Simulation summary

Q: What does r²SCAN give for the (101) surface of Cu2Al2Te3Se (space group C2)?
A: The r2SCAN-calculated energy of nondissociative adsorption of CH4 is -0.07 eV.